{"formula": "Pd20Te7 (11-20) [R-3]/Ta (110) [Im-3m] junction", "xc": "r2SCAN+rVV10", "interfacial work of separation [J/m^2]": 4.17, "minimum distance across the interface d_min [Å]": 2.62, "Φ(Pd20Te7) − Φ(Ta) [eV]": -0.08}
{"formula": "Cu (110) [Fm-3m]/TiO2 (100) [P42/mnm] junction", "xc": "r2SCAN+rVV10", "remark": "this method failed a lab check: work of separation", "interfacial work of separation [J/m^2]": 1.03}
{"formula": "Cu3Au (111)/B-ended CuAl2-type Ta2B (001) interface", "xc": "r2SCAN+rVV10", "interfacial work of separation [J/m^2]": 3.47, "metal–substrate work of adhesion W_a (not exceeding 2σ_metal) [J/m^2]": 3.26, "θ_c [degrees]": 0, "interfacial separation [Å]": 1.54}
{"formula": "BaSe (100) [Fm-3m]/Li2CeN2 (10-11) [P-3m1] junction", "xc": "r2SCAN+rVV10", "interfacial work of separation [J/m^2]": 0.53, "minimum distance across the interface d_min [Å]": 2.58, "interfacial dipole energy [eV]": 0.20}
{"formula": "Au (111) [Fm-3m]/Cs2TeCl6 (111) [Fm-3m] junction", "xc": "r2SCAN+rVV10", "remark": "this method failed a lab check: work of separation", "interfacial work of separation [J/m^2]": 0.370}
{"formula": "Ca4Bi2O (001) [I4/mmm]/InSe (0001) [P-6m2] junction", "xc": "r2SCAN+rVV10", "interfacial work of separation [J/m^2]": 0.349, "minimum distance across the interface d_min [Å]": 3.30, "interfacial dipole energy [eV]": -0.511}
{"formula": "RbO (001) [Immm]/ZrO2 (100) [P42/nmc] junction, lattice match 2", "xc": "r2SCAN+rVV10", "interfacial work of separation [J/m^2]": 0.249, "minimum distance across the interface d_min [Å]": 2.94, "interfacial dipole energy [eV]": -0.817}
{"formula": "KCl (100) [Fm-3m]/ErNiSb (100) [F-43m] junction", "xc": "r2SCAN+rVV10", "interfacial work of separation [J/m^2]": 0.717, "minimum distance across the interface d_min [Å]": 2.68, "interfacial dipole energy [eV]": -2.50}
{"formula": "InSe (0001) [P-6m2]/CdS (111)A [F-43m] junction", "xc": "r2SCAN+rVV10", "interfacial work of separation [J/m^2]": 0.37, "minimum distance across the interface d_min [Å]": 3.03, "interfacial dipole energy [eV]": -0.38}
{"formula": "HfGe2 (021) [Cmcm]/RuSb2 (010) [Pnnm] junction", "xc": "r2SCAN+rVV10", "remark": "this method failed a lab check: work of separation", "interfacial work of separation [J/m^2]": 1.53}
{"formula": "GeO2 (110) [P42/mnm]/ZnSe (110) [F-43m] junction", "xc": "r2SCAN+rVV10", "interfacial work of separation [J/m^2]": 0.283, "minimum distance across the interface d_min [Å]": 2.19, "interfacial dipole energy [eV]": -0.266}
{"formula": "BaTiO3 (100) [P4mm]/SrTiO3 (100) [Pm-3m] junction", "xc": "r2SCAN+rVV10", "interfacial work of separation [J/m^2]": 2.75, "minimum distance across the interface d_min [Å]": 2.02}
{"formula": "Os (0001)/C-ended tungsten carbide-type MoC (0001) interface", "xc": "r2SCAN+rVV10", "interfacial work of separation [J/m^2]": 6.57, "metal–substrate work of adhesion W_a (not exceeding 2σ_metal) [J/m^2]": 6.57, "θ_c [degrees]": 36.6, "interfacial separation [Å]": 1.41}
{"formula": "AlP (100) [F-43m]/Ag2O3 (010) [Fdd2] junction", "xc": "r2SCAN+rVV10", "interfacial work of separation [J/m^2]": 7.43, "minimum distance across the interface d_min [Å]": 1.55, "interfacial dipole energy [eV]": -0.21}
{"formula": "KCl (100) [Fm-3m]/Sr3BiN (110) [Pm-3m] junction", "xc": "r2SCAN+rVV10", "interfacial work of separation [J/m^2]": 0.367, "minimum distance across the interface d_min [Å]": 2.88, "interfacial dipole energy [eV]": -0.330}
{"formula": "CdSnAs2 (110) [I-42d]/AlF3 (11-20) [R-3c] junction", "xc": "r2SCAN+rVV10", "interfacial work of separation [J/m^2]": 0.45, "minimum distance across the interface d_min [Å]": 2.30}
{"formula": "I4/mcm CuAl2(110) on Fd-3m ScNi2(111)", "xc": "r2SCAN+rVV10", "interfacial work of separation [J/m^2]": 4.35, "minimum distance across the interface d_min [Å]": 2.33, "Φ(CuAl2) − Φ(ScNi2) [eV]": -0.263}
{"formula": "TiN (100) [Fm-3m]/MgAu (110) [Pm-3m] junction, lattice match 2", "xc": "r2SCAN+rVV10", "interfacial work of separation [J/m^2]": 1.16, "minimum distance across the interface d_min [Å]": 2.34, "Φ(TiN) − Φ(MgAu) [eV]": -1.34}
{"formula": "NbPd3 (001) [I4/mmm]/NdZn (110) [Pm-3m] junction", "xc": "r2SCAN+rVV10", "interfacial work of separation [J/m^2]": 3.13, "minimum distance across the interface d_min [Å]": 2.52, "Φ(NbPd3) − Φ(NdZn) [eV]": 1.29}
{"formula": "Al (111) [Fm-3m]/BaGeF6 (11-20) [R-3m] junction", "xc": "r2SCAN+rVV10", "remark": "this method failed a lab check: work of separation", "interfacial work of separation [J/m^2]": 0.285}
{"formula": "Tl (0001)/Hf-ended orthorhombic perovskite-type SrHfO3 (010) interface", "xc": "r2SCAN+rVV10", "remark": "this method failed a lab check: a work of adhesion's change between two substrates", "interfacial work of separation [J/m^2]": 0.64, "metal–substrate work of adhesion W_a (not exceeding 2σ_metal) [J/m^2]": 0.64, "θ_c [degrees]": 69}
{"formula": "W (110)/Al2O3 (0001) (corundum type) interface", "xc": "r2SCAN+rVV10", "remark": "this method failed a lab check: a work of adhesion's change between two substrates", "interfacial work of separation [J/m^2]": 1.37, "metal–substrate work of adhesion W_a (not exceeding 2σ_metal) [J/m^2]": 1.37, "θ_c [degrees]": 131}
{"formula": "IrO2 (100) [P42/mnm]/SiC (110) [F-43m] junction", "xc": "r2SCAN+rVV10", "remark": "this method failed a lab check: work of separation", "interfacial work of separation [J/m^2]": 6.38}
{"formula": "Au (111) [Fm-3m]/Ni2In3 (0001) [P-3m1] junction", "xc": "r2SCAN+rVV10", "interfacial work of separation [J/m^2]": 2.11, "minimum distance across the interface d_min [Å]": 2.62, "Φ(Au) − Φ(Ni2In3) [eV]": 0.802}
{"formula": "La2Hf2O7 (110) [Fd-3m]/ZnGeP2 (110) [I-42d] junction", "xc": "r2SCAN+rVV10", "interfacial work of separation [J/m^2]": 0.88, "minimum distance across the interface d_min [Å]": 1.84, "interfacial dipole energy [eV]": -1.79}
{"formula": "W2C (010) [Pbcn]/ThIr5 (11-21) [P6/mmm] junction", "xc": "r2SCAN+rVV10", "interfacial work of separation [J/m^2]": 5.52, "minimum distance across the interface d_min [Å]": 2.02, "Φ(W2C) − Φ(ThIr5) [eV]": 0.316}
{"formula": "CuTe (001) [Pmmn]/BaNbO3 (100) [Pm-3m] junction", "xc": "r2SCAN+rVV10", "interfacial work of separation [J/m^2]": 1.27, "minimum distance across the interface d_min [Å]": 3.15, "Φ(CuTe) − Φ(BaNbO3) [eV]": 2.67}
{"formula": "SrTiO3 (110) [Pm-3m]/TiS3 (10-1) [P21/m] junction", "xc": "r2SCAN+rVV10", "interfacial work of separation [J/m^2]": 0.624, "minimum distance across the interface d_min [Å]": 2.07, "interfacial dipole energy [eV]": -0.351}
{"formula": "NdScO3 (100) [Pnma]/La2O3 (110) [Ia-3] junction", "xc": "r2SCAN+rVV10", "interfacial work of separation [J/m^2]": 1.74, "minimum distance across the interface d_min [Å]": 2.10, "interfacial dipole energy [eV]": 1.65}
{"formula": "Fm-3m Al(100) on P42/mnm CoGa3(100)", "xc": "r2SCAN+rVV10", "interfacial work of separation [J/m^2]": 2.33, "minimum distance across the interface d_min [Å]": 2.47, "Φ(Al) − Φ(CoGa3) [eV]": 0.127}
{"formula": "SrMg2Bi2 (10-11) [P-3m1]/CuGaTe2 (103) [I-42d] junction", "xc": "r2SCAN+rVV10", "interfacial work of separation [J/m^2]": 0.54, "minimum distance across the interface d_min [Å]": 2.71, "interfacial dipole energy [eV]": -1.66}
{"formula": "I4/mcm Ta2Ni(101) on Pbcn W2C(010)", "xc": "r2SCAN+rVV10", "interfacial work of separation [J/m^2]": 5.67, "minimum distance across the interface d_min [Å]": 1.99, "Φ(Ta2Ni) − Φ(W2C) [eV]": -0.352}